Computed values

[PBEsol] BaSrGeSe4 (Pm): unit-cell volume = 404.4 Å³, number of formula units Z = 2
[r2SCAN] CuNb(PO4)2 (P21/m): unit-cell volume = 300.0 Å³, number of formula units Z = 2, volume per atom = 12.50 Å³